First-principles data

We ran PBEsol on ZrSnO4 (I41md) and found that its cell volume is 300.6 Å³ and its number of formula units Z is 4.

We ran AM05 on hexagonal NbTa<sub>2</sub>CN<sub>2</sub> (P-6m2) and found that its cell volume (6 atoms) is 64.80 Å³.

When tetragonal Li<sub>3</sub>LaN<sub>2</sub> (I-42d) is calculated with r2SCAN, the cell volume (Z = 4) is 322.3 Å³.

When trigonal PbGa<sub>2</sub>H<sub>2</sub> (P-3m1) is calculated with SCAN, the cell volume (5 atoms) is 78.28 Å³.

We ran r2SCAN on TiFeH4 (R-3m) and found that its cell volume (hexagonal axes, Z = 3) is 120.1 Å³.

We ran r2SCAN+D3(BJ) on monoclinic AuAsO<sub>4</sub> (C2/c) and found that its cell volume is 353.5 Å³, its number of formula units Z is 4 and its volume per atom is 14.73 Å³.

We ran r2SCAN+D4 on trigonal GaAl<sub>2</sub>Se<sub>3</sub> (P-3c1) and found that its cell volume is 600.0 Å³ and its number of formula units Z is 4.

We ran HSEsol on monoclinic Ca<sub>2</sub>La<sub>2</sub>NiO<sub>6</sub>(O<sub>2</sub>) (P2<sub>1</sub>/c) and found that its cell volume is 323.7 Å³ and its number of atoms in the cell is 26.

We ran MEAM (force field) on orthorhombic Mn<sub>2</sub>CoNi<sub>3</sub> (Cmmm) and found that its cell volume (Z = 2) is 136.9 Å³.

When trigonal TlAu<sub>3</sub>Se<sub>2</sub> (P-3m1) is calculated with r2SCAN+rVV10, the cell volume (6 atoms) is 156.7 Å³ and the volume per atom is 26.11 Å³.

We ran PBE on hexagonal Co<sub>2</sub>Si (dicobalt silicide) (P6<sub>3</sub>/mmc) and found that its cell volume is 64.03 Å³ and its number of formula units Z is 2.

We ran r2SCAN on tetragonal Ba<sub>4</sub>HfGe<sub>3</sub>O<sub>12</sub> (P4/mmm) and found that its cell volume (Z = 1) is 252.0 Å³.

When orthorhombic K<sub>2</sub>CdSn (Cmcm) is calculated with PBEsol, the cell volume is 584.1 Å³, the number of atoms in the cell is 16 and the volume per atom is 36.50 Å³.

We ran optB88-vdW on rhombohedral Li<sub>2</sub>TeI<sub>6</sub> (R-3) and found that its cell volume (hexagonal axes, Z = 3) is 978.3 Å³.

When trigonal PbAu<sub>2</sub>ZnGa (P3m1) is calculated with HSE03, the cell volume (5 atoms) is 111.2 Å³.

When monoclinic YSc<sub>2</sub>In<sub>3</sub>S<sub>6</sub> (C2/m) is calculated with r2SCAN, the cell volume (Z = 2) is 568.2 Å³.